First-principles data

Formula	Theory	Result
P-3m1 Sb$_2$Te(0001)/R-3c InF$_3$(01-12)	r2SCAN+rVV10	d$_{min}$ (film–substrate) 2.69 Å; dipole-induced potential shift at the interface -0.518 eV
R-3 Pd$_{20}$Te$_7$(10-11)/Pmn2$_1$ Cu$_2$MgSiS$_4$(110), coincidence cell 2	r2SCAN+rVV10	d$_{min}$ (film–substrate) 2.36 Å; dipole-induced potential shift at the interface 0.0567 eV
Pm-3m NiAl(110)/Fm-3m YN(100)	r2SCAN+rVV10	d$_{min}$ (film–substrate) 2.00 Å; dipole-induced potential shift at the interface 2.16 eV
P6/mmm CoSn(0001) on P4/nmm SmSF(001)	r2SCAN+rVV10	d$_{min}$ (film–substrate) 2.12 Å; dipole-induced potential shift at the interface -0.30 eV
P6$_3$/mmc AuSn(10-10)/I4/mmm Sr$_2$ZnN$_2$(110)	r2SCAN+rVV10	d$_{min}$ (film–substrate) 2.22 Å; dipole-induced potential shift at the interface 1.77 eV
Pm-3m YPd3(111) on C2/c Ta2O5(100)	r2SCAN+rVV10	d$_{min}$ (film–substrate) 2.32 Å; dipole-induced potential shift at the interface -0.493 eV
Pm-3m NdCd(111) on Fm-3m HfO2(111)	r2SCAN+rVV10	d$_{min}$ (film–substrate) 2.32 Å; dipole-induced potential shift at the interface 0.60 eV
P-6m2 MoC(10-10)/Fm-3m PbS(100)	r2SCAN+rVV10	d$_{min}$ (film–substrate) 1.77 Å; dipole-induced potential shift at the interface 1.35 eV
Fd-3m TiW(100) [bcc (100)] on Pmc21 ScAlN2(010) [wurtzite (10-10)]	r2SCAN+rVV10	d$_{min}$ (film–substrate) 1.94 Å; dipole-induced potential shift at the interface 1.80 eV
P4/mmm MnPt(001)/Pnma Sb$_2$Se$_3$(100)	r2SCAN+rVV10	d$_{min}$ (film–substrate) 2.43 Å; dipole-induced potential shift at the interface 0.42 eV
Pnma IrGe(011) on P21/c Ba3As14(011)	r2SCAN+rVV10	d$_{min}$ (film–substrate) 2.41 Å; dipole-induced potential shift at the interface 0.62 eV
I4/mmm TiGa3(112) on R-3 ZnPdF6(01-12)	r2SCAN+rVV10	d$_{min}$ (film–substrate) 1.88 Å; dipole-induced potential shift at the interface -3.47 eV
Pm-3m ScPt$_3$(111)/P6$_3$/mmc LiO(0001)	r2SCAN+rVV10	d$_{min}$ (film–substrate) 1.92 Å; dipole-induced potential shift at the interface 2.01 eV
C2/m Ni$_3$Sn$_4$(001)/P2$_1$/c SrNb$_2$O$_6$(011)	r2SCAN+rVV10	d$_{min}$ (film–substrate) 1.93 Å; dipole-induced potential shift at the interface 1.24 eV
Cmcm TiSi$_2$(021)/F-43m BN(110)	r2SCAN+rVV10	d$_{min}$ (film–substrate) 1.78 Å; dipole-induced potential shift at the interface -0.0726 eV
Pm-3m YMg(111)/P-3m1 SrZn$_2$P$_2$(0001)	r2SCAN+rVV10	d$_{min}$ (film–substrate) 2.61 Å; dipole-induced potential shift at the interface -1.53 eV
F-43m CdSe(100)/F-43m AlSb(100), coincidence cell 2	r2SCAN+rVV10	closest approach of atoms across the junction 2.52 Å
P-3m1 Ni$_2$In$_3$(0001)/Cmcm Pd$_3$Te$_2$(010), coincidence cell 4	r2SCAN+rVV10	d$_{min}$ (film–substrate) 2.51 Å; work function of the film minus that of the substrate -0.400 eV
Cmcm ZrSi(010)/Amm2 BaTiO$_3$(100)	r2SCAN+rVV10	d$_{min}$ (film–substrate) 1.79 Å; dipole-induced potential shift at the interface 0.22 eV
P4/mmm FePt(101) on Cmc21 Si2N2O(110)	r2SCAN+rVV10	d$_{min}$ (film–substrate) 1.95 Å; dipole-induced potential shift at the interface -0.478 eV
I4/m Nb$_5$Te$_4$(110)/Pnma GeSe(100)	r2SCAN+rVV10	d$_{min}$ (film–substrate) 2.94 Å; dipole-induced potential shift at the interface -0.16 eV
I4/mmm NbGa$_3$(001)/P4/nmm WO$_3$(001)	r2SCAN+rVV10	d$_{min}$ (film–substrate) 1.99 Å; dipole-induced potential shift at the interface -1.50 eV
I4/mcm CuAl$_2$(110)/C2/m Sc$_2$Si$_2$O$_7$(010)	r2SCAN+rVV10	d$_{min}$ (film–substrate) 1.85 Å; dipole-induced potential shift at the interface 1.98 eV
Fm-3m ZrB$_{12}$(111)/R-3m Sr$_3$P$_2$O$_8$(0001)	r2SCAN+rVV10	d$_{min}$ (film–substrate) 1.61 Å; dipole-induced potential shift at the interface 4.64 eV